CdZn2S3 [Cc], holes; r2SCAN with spin–orbit coupling; Seebeck coefficient at 900 K and a carrier concentration of 1e+18 cm⁻³ 742 μV K⁻¹; Seebeck coefficient at 900 K and a carrier concentration of 1e+19 cm⁻³ 544 μV K⁻¹; Seebeck coefficient at 900 K and a carrier concentration of 1e+20 cm⁻³ 347 μV K⁻¹; Seebeck coefficient at 900 K and a carrier concentration of 1e+21 cm⁻³ 160 μV K⁻¹
WAlYO6 [P-31c], conduction-band electrons; HSE06 with spin–orbit coupling; Seebeck coefficient at 900 K and a carrier concentration of 1e+18 cm⁻³ -720 μV K⁻¹; Seebeck coefficient at 900 K and a carrier concentration of 1e+19 cm⁻³ -522 μV K⁻¹; Seebeck coefficient at 900 K and a carrier concentration of 1e+20 cm⁻³ -327 μV K⁻¹; Seebeck coefficient at 900 K and a carrier concentration of 1e+21 cm⁻³ -153 μV K⁻¹
Bi3O4F [R-3m], conduction-band electrons; HSE06 with spin–orbit coupling; Seebeck coefficient at 900 K and a carrier concentration of 1e+18 cm⁻³ -764 μV K⁻¹; Seebeck coefficient at 900 K and a carrier concentration of 1e+19 cm⁻³ -566 μV K⁻¹; Seebeck coefficient at 900 K and a carrier concentration of 1e+20 cm⁻³ -368 μV K⁻¹; Seebeck coefficient at 900 K and a carrier concentration of 1e+21 cm⁻³ -174 μV K⁻¹
Sm2C3N6 [C2/m], conduction-band electrons; r2SCAN with spin–orbit coupling; Seebeck coefficient at 900 K and a carrier concentration of 1e+18 cm⁻³ -693 μV K⁻¹; Seebeck coefficient at 900 K and a carrier concentration of 1e+19 cm⁻³ -495 μV K⁻¹; Seebeck coefficient at 900 K and a carrier concentration of 1e+20 cm⁻³ -296 μV K⁻¹; Seebeck coefficient at 900 K and a carrier concentration of 1e+21 cm⁻³ -101 μV K⁻¹
ZnAu2F8 [P21/c], electrons; r2SCAN with spin–orbit coupling; Seebeck coefficient at 900 K and a carrier concentration of 1e+18 cm⁻³ -777 μV K⁻¹; Seebeck coefficient at 900 K and a carrier concentration of 1e+19 cm⁻³ -579 μV K⁻¹; Seebeck coefficient at 900 K and a carrier concentration of 1e+20 cm⁻³ -380 μV K⁻¹; Seebeck coefficient at 900 K and a carrier concentration of 1e+21 cm⁻³ -182 μV K⁻¹
NdTlSe2 [R-3m], positive charge carriers (holes); DFT-HSE06; Seebeck coefficient at 900 K and a carrier concentration of 1e+18 cm⁻³ 475 μV K⁻¹; Seebeck coefficient at 900 K and a carrier concentration of 1e+19 cm⁻³ 282 μV K⁻¹; Seebeck coefficient at 900 K and a carrier concentration of 1e+20 cm⁻³ 120 μV K⁻¹
Al2Se2S [Imm2], positive charge carriers (holes); HSE06 with spin–orbit coupling; Seebeck coefficient at 900 K and a carrier concentration of 1e+18 cm⁻³ 717 μV K⁻¹; Seebeck coefficient at 900 K and a carrier concentration of 1e+19 cm⁻³ 519 μV K⁻¹; Seebeck coefficient at 900 K and a carrier concentration of 1e+20 cm⁻³ 322 μV K⁻¹; Seebeck coefficient at 900 K and a carrier concentration of 1e+21 cm⁻³ 133 μV K⁻¹
Ta4Ca5O15 [P-3m1], conduction-band electrons; r2SCAN with spin–orbit coupling; Seebeck coefficient at 900 K and a carrier concentration of 1e+18 cm⁻³ -731 μV K⁻¹; Seebeck coefficient at 900 K and a carrier concentration of 1e+19 cm⁻³ -533 μV K⁻¹; Seebeck coefficient at 900 K and a carrier concentration of 1e+20 cm⁻³ -338 μV K⁻¹; Seebeck coefficient at 900 K and a carrier concentration of 1e+21 cm⁻³ -160 μV K⁻¹
cubic perovskite YbCsF3 [Pm-3m], positive charge carriers (holes); r2SCAN with spin–orbit coupling (remark: The undoped crystal's own electrons and holes change the coefficient by 10 μV/K or more up to 10²¹ per cm³ at 300 K, up to 10²¹ at 600 K and up to 10²¹ at 900 K, and the second set's often at heavier doping and lower temperature too. Those values, of which some even have their sign reversed, hang on the gap, and on giving electrons and holes the same relaxation time. r2SCAN can close a real gap. HSE06 gives these bands a gap of 1.18 eV; The holes are so heavy that they may hop rather than move in bands, which the calculation assumes); Seebeck coefficient at 900 K and a carrier concentration of 1e+18 cm⁻³ -41 μV K⁻¹; Seebeck coefficient at 900 K and a carrier concentration of 1e+19 cm⁻³ -42 μV K⁻¹; Seebeck coefficient at 900 K and a carrier concentration of 1e+20 cm⁻³ -42 μV K⁻¹; Seebeck coefficient at 900 K and a carrier concentration of 1e+21 cm⁻³ -45 μV K⁻¹
YScO2Se [P21/m], holes; r2SCAN with spin–orbit coupling; Seebeck coefficient at 900 K and a carrier concentration of 1e+18 cm⁻³ 691 μV K⁻¹; Seebeck coefficient at 900 K and a carrier concentration of 1e+19 cm⁻³ 493 μV K⁻¹; Seebeck coefficient at 900 K and a carrier concentration of 1e+20 cm⁻³ 296 μV K⁻¹; Seebeck coefficient at 900 K and a carrier concentration of 1e+21 cm⁻³ 113 μV K⁻¹
InBaGeF [P4/nmm], conduction-band electrons; HSE06 with spin–orbit coupling; Seebeck coefficient at 900 K and a carrier concentration of 1e+18 cm⁻³ 14 μV K⁻¹; Seebeck coefficient at 900 K and a carrier concentration of 1e+19 cm⁻³ 14 μV K⁻¹; Seebeck coefficient at 900 K and a carrier concentration of 1e+20 cm⁻³ 11 μV K⁻¹
half-Heusler SnNiTi, conduction-band electrons; r2SCAN with spin–orbit coupling (remark: The undoped crystal's own electrons and holes change the coefficient by 10 μV/K or more up to 10¹⁹ per cm³ at 600 K and up to 10²⁰ at 900 K, and the second set's often at heavier doping and lower temperature too. Those values hang on the gap, and on giving electrons and holes the same relaxation time. HSE06 gives these bands a gap of 0.60 eV); Seebeck coefficient at 900 K and a carrier concentration of 1e+18 cm⁻³ -67 μV K⁻¹; Seebeck coefficient at 900 K and a carrier concentration of 1e+19 cm⁻³ -146 μV K⁻¹; Seebeck coefficient at 900 K and a carrier concentration of 1e+20 cm⁻³ -311 μV K⁻¹; Seebeck coefficient at 900 K and a carrier concentration of 1e+21 cm⁻³ -159 μV K⁻¹
ZnCd2O3 [Imm2], conduction-band electrons; r2SCAN with spin–orbit coupling (remark: The undoped crystal's own electrons and holes change the coefficient by 10 μV/K or more up to 10¹⁸ per cm³ at 600 K and up to 10¹⁹ at 900 K, and the second set's often at heavier doping and lower temperature too. Those values hang on the gap, and on giving electrons and holes the same relaxation time. r2SCAN usually makes a gap too narrow. HSE06 gives these bands a gap of 1.25 eV); Seebeck coefficient at 900 K and a carrier concentration of 1e+18 cm⁻³ -109 μV K⁻¹; Seebeck coefficient at 900 K and a carrier concentration of 1e+19 cm⁻³ -121 μV K⁻¹; Seebeck coefficient at 900 K and a carrier concentration of 1e+20 cm⁻³ -75 μV K⁻¹
GaAgCaF6 [P-31c], conduction-band electrons; r2SCAN with spin–orbit coupling; Seebeck coefficient at 900 K and a carrier concentration of 1e+18 cm⁻³ -560 μV K⁻¹; Seebeck coefficient at 900 K and a carrier concentration of 1e+19 cm⁻³ -363 μV K⁻¹; Seebeck coefficient at 900 K and a carrier concentration of 1e+20 cm⁻³ -179 μV K⁻¹
C6H6KNaO7 [P-1], conduction-band electrons; r2SCAN with spin–orbit coupling (remark: The electrons are so heavy that they may hop rather than move in bands, which the calculation assumes); Seebeck coefficient at 900 K and a carrier concentration of 1e+18 cm⁻³ -795 μV K⁻¹; Seebeck coefficient at 900 K and a carrier concentration of 1e+19 cm⁻³ -596 μV K⁻¹; Seebeck coefficient at 900 K and a carrier concentration of 1e+20 cm⁻³ -398 μV K⁻¹; Seebeck coefficient at 900 K and a carrier concentration of 1e+21 cm⁻³ -201 μV K⁻¹
SnSiO3 [R-3], positive charge carriers (holes); HSE06 with spin–orbit coupling; Seebeck coefficient at 900 K and a carrier concentration of 1e+18 cm⁻³ 530 μV K⁻¹; Seebeck coefficient at 900 K and a carrier concentration of 1e+19 cm⁻³ 333 μV K⁻¹; Seebeck coefficient at 900 K and a carrier concentration of 1e+20 cm⁻³ 154 μV K⁻¹